r2SCAN gives YHfPd6 (P4/mmm) an elastic shear modulus of 76.0 GPa, a Young's modulus E of 197 GPa, a transverse contraction ratio of 0.30, a density of 11.4 g/cm³, a bulk modulus −V(∂P/∂V) of 162 GPa and an elastic anisotropy (universal index) of 0.22.
r2SCAN gives Sc6Ru5In (Immm) an elastic shear modulus of 62 GPa and a Young's modulus E of 161 GPa.
r2SCAN gives Sr₃Mg₂Au₄ (C2/m) an elastic shear modulus of 17.1 GPa, a Young's modulus E of 45.8 GPa, a transverse contraction ratio of 0.34, a density of 7.70 g/cm³, a bulk modulus −V(∂P/∂V) of 46.0 GPa and an elastic anisotropy (universal index) of 1.6.
r2SCAN gives Zr₂O(AsO₄)₂ (Cmce) an elastic shear modulus of 55.0 GPa, a Young's modulus E of 146 GPa, a transverse contraction ratio of 0.33, a density of 4.22 g/cm³, a bulk modulus −V(∂P/∂V) of 137 GPa and an elastic anisotropy (universal index) of 0.73.
r²SCAN+rVV10 gives BaGeS₃ (P2₁/c) an elastic shear modulus of 16.3 GPa, a Young's modulus E of 41.8 GPa, a transverse contraction ratio of 0.28, a density of 3.87 g/cm³, a bulk modulus −V(∂P/∂V) of 31.0 GPa and an elastic anisotropy (universal index) of 0.81. In the lab, BaGeS3 (orthorhombic) shows a density of 3.8 g/cm³.
r2SCAN gives CaPdCu4 (F-43m) an elastic shear modulus of 46.3 GPa, a Young's modulus E of 122 GPa, a transverse contraction ratio of 0.32, a density of 7.70 g/cm³, a bulk modulus −V(∂P/∂V) of 113 GPa and an elastic anisotropy (universal index) of 0.05.
r2SCAN gives TiV₂Al₃ (Cmmm) an elastic shear modulus of 68.4 GPa, a Young's modulus E of 172 GPa, a transverse contraction ratio of 0.25, a density of 4.20 g/cm³, a bulk modulus −V(∂P/∂V) of 116 GPa and an elastic anisotropy (universal index) of 3.5.
r2SCAN predicts that LiNbN₂ (Pnma) has an elastic shear modulus of 63 GPa and a Young's modulus E of 160 GPa.
r2SCAN gives LiCa₃RuO₆ (R-3c) an elastic shear modulus of 63 GPa and a Young's modulus E of 161 GPa.
r²SCAN+rVV10 gives silver indium ditelluride (R3m) an elastic shear modulus of 10.6 GPa, a Young's modulus E of 29.2 GPa, a transverse contraction ratio of 0.38, a density of 5.91 g/cm³, a bulk modulus −V(∂P/∂V) of 41.9 GPa and an elastic anisotropy (universal index) of 1.3. Experiment gives AgInTe2 (chalcopyrite, I-42d) a density of 6.12 g/cm³ (X-ray) and a bulk modulus of 29.6 GPa.
r2SCAN predicts that Ta₂Ru₃ (P2/m) has an elastic shear modulus of 106 GPa and a Young's modulus E of 280 GPa.
r2SCAN predicts that Mn₅SiB₂ (I4/mcm) has an elastic shear modulus of 135 GPa, a Young's modulus E of 317 GPa, a transverse contraction ratio of 0.18, a density of 6.65 g/cm³, a bulk modulus −V(∂P/∂V) of 162 GPa and an elastic anisotropy (universal index) of 0.27.
r²SCAN+U+rVV10 predicts that delafossite CuGaO2 (R-3m) has an elastic shear modulus of 63 GPa and a Young's modulus E of 168 GPa.
r2SCAN gives La₅Ge₂C₂ (Pbam) an elastic shear modulus of 30.0 GPa, a Young's modulus E of 76.7 GPa, a transverse contraction ratio of 0.28, a density of 6.20 g/cm³, a bulk modulus −V(∂P/∂V) of 57.0 GPa and an elastic anisotropy (universal index) of 0.48.
PBEsol predicts that Nb2GeSi2As (P4mm) has an elastic shear modulus of 121 GPa and a Young's modulus E of 292 GPa.
r2SCAN predicts that BiBeSiBO6 (Pca21) has an elastic shear modulus of 56 GPa and a Young's modulus E of 106 GPa.